DFT results

We ran r²SCAN on Y6CuSe5 in C2/m and found that its unit cell volume (Z = 2) is 577.9 Å³.

When rutile GeO2 is calculated with PBE+U, the unit cell volume is 58.45 Å³ and the number of atoms in the cell is 6.

When SrBiAs in Cmcm is calculated with MACE-MPA-0 (machine-learned potential), the unit cell volume is 370.8 Å³ and the number of formula units Z is 4.

When Ag5Cu3 in P2/m is calculated with HSE03, the unit cell volume (Z = 1) is 125.3 Å³.

When β-Ga2O3 in C2/m is calculated with LDA, the unit cell volume is 212.0 Å³ and the number of formula units Z is 4.

When Cd3TeO5 in P21 is calculated with r²SCAN+rVV10, the unit cell volume (72 atoms) is 992.2 Å³.

We ran PBEsol on Na2Ti4O9 in C2/m and found that its unit cell volume (Z = 2) is 345.9 Å³ and its volume per atom is 11.53 Å³.

We ran optB88-vdW on Ta2Tl in I4/mmm and found that its unit cell volume (Z = 2) is 119.1 Å³ and its volume per atom is 19.86 Å³.

We ran r²SCAN on HfFe3Co8Al4 in Pm-3m and found that its unit cell volume is 190.6 Å³ and its number of formula units Z is 1.

We ran r²SCAN on Pb5Bi2O2 in P4/mmm and found that its unit cell volume (9 atoms) is 244.4 Å³.

We ran optB88-vdW on Na2InGaH4 in Amm2 and found that its unit cell volume is 259.8 Å³, its number of formula units Z is 2 and its volume per atom is 16.24 Å³.

When TiTaCo6 in P4/mmm is calculated with SevenNet-l3i5 (machine-learned potential), the unit cell volume is 95.27 Å³ and the number of formula units Z is 1.

When HfZrTi2Se8 in Pmm2 is calculated with GFN1-xTB (tight binding), the unit cell volume is 289.1 Å³ and the number of formula units Z is 1.

When FeIr3 in R-3m is calculated with HSE06, the unit cell volume (hexagonal axes) is 166.1 Å³ and the number of formula units Z is 3.

When Zr7N in R-3 is calculated with r²SCAN, the unit cell volume (hexagonal axes, Z = 3) is 505.0 Å³ and the volume per atom is 21.04 Å³.

We ran PBE on Sc4ZrAlSi4 in Amm2 and found that its unit cell volume is 744.4 Å³ and its number of formula units Z is 4.

When Fe3Co2Pt in P-3m1 is calculated with EAM (force field), the unit cell volume (6 atoms) is 68.82 Å³.

When MgScS2I in I-4m2 is calculated with PET-MAD-S 1.6 (machine-learned potential), the unit cell volume (10 atoms) is 268.2 Å³.

When HfNbB4 in Cmcm is calculated with r²SCAN, the unit cell volume is 229.0 Å³ and the number of formula units Z is 4.

We ran SevenNet-l3i5+D3(BJ) (machine-learned potential) on SnMgO2 in P4mm and found that its unit cell volume (4 atoms) is 66.53 Å³.

When CrTaC2 in P4/mmm is calculated with PBE, the unit cell volume (4 atoms) is 41.38 Å³.

When FeTiTaO6 in P42nm is calculated with r²SCAN+U, the unit cell volume is 196.2 Å³ and the number of atoms in the cell is 18.

When ZnSe in P63/mmc is calculated with r²SCAN, the unit cell volume (Z = 2) is 75.84 Å³.

When La2FeRhO6 in P21/c is calculated with r²SCAN, the unit cell volume is 245.6 Å³, the number of atoms in the cell is 20 and the volume per atom is 12.28 Å³.